{"formula": "L12 Pd3Sn", "sg": "Pm-3m", "xc": "r2SCAN meta-GGA", "lowest zone-center optical phonon frequency (negative if imaginary) [cm^-1]": 105.1}
{"formula": "tetragonal ZrSn2Ga", "sg": "I4/mmm", "xc": "HSEsol", "lowest zone-center optical phonon frequency (negative if imaginary) [cm^-1]": 76.30}
{"formula": "orthorhombic PtPd2", "sg": "Cmcm", "case": "in the unit cell of PtNi2", "xc": "r2SCAN meta-GGA", "lowest zone-center optical phonon frequency (negative if imaginary) [cm^-1]": 161.6}
{"formula": "orthorhombic LaY4", "sg": "Cmmm", "xc": "PET-OMat-S (machine-learned potential)", "lowest zone-center optical phonon frequency (negative if imaginary) [cm^-1]": 39.24}
{"formula": "orthorhombic PbLaAgSeTe2", "sg": "Cmcm", "xc": "GGA-PBEsol", "lowest zone-center optical phonon frequency (negative if imaginary) [cm^-1]": 11.44}
{"formula": "rhombohedral Na2PtI6", "sg": "R-3", "case": "+3% uniaxial strain parallel to [11-20]", "xc": "PET-OMat-S+D3(BJ) (machine-learned potential)", "lowest zone-center optical phonon frequency (negative if imaginary) [cm^-1]": 39.48}
{"formula": "FeAl", "sg": "Cmcm", "xc": "HSE06 hybrid DFT", "lowest zone-center optical phonon frequency (negative if imaginary) [cm^-1]": 107.1}
{"formula": "hexagonal YCu2Al3", "sg": "P6/mmm", "case": "strained +3% in shear between [0001] and [11-20]", "xc": "GGA-PBEsol", "lowest zone-center optical phonon frequency (negative if imaginary) [cm^-1]": 121.8}
{"formula": "Ba2ZrPdO6", "sg": "Fm-3m", "xc": "r2SCAN meta-GGA", "lowest zone-center optical phonon frequency (negative if imaginary) [cm^-1]": 120.5, "lattice thermal conductivity (κ_xx + κ_yy + κ_zz)/3 at 300 K [W/m·K]": 9.027, "isotropic average of the lattice thermal conductivity tensor at 300 K in the absence of isotopic disorder [W/m·K]": 9.139}
{"formula": "tetragonal Rh2Au3", "sg": "I4/mmm", "xc": "GGA-PBEsol", "lowest zone-center optical phonon frequency (negative if imaginary) [cm^-1]": 61.93}
{"formula": "hexagonal SrCuGe", "sg": "P6_3/mmc", "case": "(11-20)-plane biaxial strain: +1.6%", "xc": "HSE06 hybrid DFT", "lowest zone-center optical phonon frequency (negative if imaginary) [cm^-1]": 63.14}
{"formula": "trigonal WRe3S6Te2", "sg": "P3m1", "xc": "rVV10", "lowest zone-center optical phonon frequency (negative if imaginary) [cm^-1]": 12.90}
{"formula": "orthorhombic LaInO3", "sg": "Pnma", "case": "-2.25% uniaxial strain along [100], other dimensions held", "xc": "GGA-PBEsol", "lowest zone-center optical phonon frequency (negative if imaginary) [cm^-1]": 67.68, "⟨ε_∞⟩": 4.911, "polarization-averaged long-wavelength refractive index": 2.216}
{"formula": "tetragonal ordered In0.5Al0.5P", "sg": "I-42d", "case": "(001)-plane biaxial strain: +1.5%", "xc": "GGA-PBEsol", "lowest zone-center optical phonon frequency (negative if imaginary) [cm^-1]": 80.65}
{"formula": "tetragonal HfTiMoCu", "sg": "P4mm", "xc": "HSE06 hybrid DFT", "lowest zone-center optical phonon frequency (negative if imaginary) [cm^-1]": 83.32}
{"formula": "tetragonal Cu2NiAl3", "sg": "P4/mmm", "xc": "HSE06 hybrid DFT", "lowest zone-center optical phonon frequency (negative if imaginary) [cm^-1]": 118.7}
{"formula": "cubic LiYRhAs", "sg": "F-43m", "xc": "GGA-PBEsol", "lowest zone-center optical phonon frequency (negative if imaginary) [cm^-1]": 134.2}
{"formula": "tetragonal YTi2InC", "sg": "P4/mmm", "xc": "r2SCAN meta-GGA", "lowest zone-center optical phonon frequency (negative if imaginary) [cm^-1]": 80.33}
{"formula": "cubic IrPdCuGa", "sg": "F-43m", "case": "(001)-plane biaxial strain: +1%", "xc": "PET-MAD-S 1.6 (machine-learned potential)", "lowest zone-center optical phonon frequency (negative if imaginary) [cm^-1]": 140.9}
{"formula": "tetragonal Ti5AuIn4", "sg": "P4/mmm", "xc": "GGA-PBEsol", "lowest zone-center optical phonon frequency (negative if imaginary) [cm^-1]": 47.83}
{"formula": "orthorhombic RuPt2AgAl4", "sg": "Pmmm", "xc": "MACE-MPA-0 (machine-learned potential)", "lowest zone-center optical phonon frequency (negative if imaginary) [cm^-1]": 30.11}
{"formula": "trigonal Rh2Ga2Sn", "sg": "P-3m1", "xc": "PET-OMat-S (machine-learned potential)", "lowest zone-center optical phonon frequency (negative if imaginary) [cm^-1]": 78.04}
{"formula": "tetragonal Hf2SnAs3", "sg": "P-4m2", "xc": "GGA-PBEsol", "lowest zone-center optical phonon frequency (negative if imaginary) [cm^-1]": 66.12, "ρ_ph(300 K) in the ab plane [μΩ-cm]": 24.11, "phonon-induced electrical resistivity in the c direction at 300 K [μΩ-cm]": 102.1, "e-ph coupling constant": 0.472, "mean free path of electrons at 300 K [nm]": 6.752}
{"formula": "Sr2Sc", "sg": "I4/mmm", "xc": "rSCAN", "lowest zone-center optical phonon frequency (negative if imaginary) [cm^-1]": 79.35}
{"formula": "tetragonal dizirconium silicide", "sg": "I4/mcm", "case": "(001)-plane biaxial strain: -1.6%", "xc": "r2SCAN meta-GGA", "lowest zone-center optical phonon frequency (negative if imaginary) [cm^-1]": 139.8}
{"formula": "orthorhombic Sr2AgMg", "sg": "Amm2", "xc": "HSEsol", "lowest zone-center optical phonon frequency (negative if imaginary) [cm^-1]": 73.18}
{"formula": "TaAu6Al", "sg": "P4/mmm", "case": "on the lattice of TaPt6Al", "xc": "GGA-PBEsol", "lowest zone-center optical phonon frequency (negative if imaginary) [cm^-1]": 69.83}
{"formula": "hexagonal CdCu", "sg": "P-6m2", "xc": "GGA-PBEsol", "lowest zone-center optical phonon frequency (negative if imaginary) [cm^-1]": 101.8}
{"formula": "cubic BaOsO3", "sg": "Pm-3m", "case": "under 12 GPa", "xc": "CHGNet 0.3.0 (machine-learned potential)", "lowest zone-center optical phonon frequency (negative if imaginary) [cm^-1]": 98.94}
{"formula": "tetragonal W2Ni", "sg": "I4/mcm", "xc": "GGA-PBEsol", "lowest zone-center optical phonon frequency (negative if imaginary) [cm^-1]": 92.15}
{"formula": "PdIn", "sg": "Pm-3m", "case": "+2% biaxial strain in the (111) plane, other dimensions held", "xc": "r2SCAN meta-GGA", "lowest zone-center optical phonon frequency (negative if imaginary) [cm^-1]": 117.0}
{"formula": "tetragonal ZnIn2SnN4", "sg": "I-4", "case": "strained +2.25% in shear between [100] and [001]", "xc": "GGA-PBEsol", "lowest zone-center optical phonon frequency (negative if imaginary) [cm^-1]": 123.9}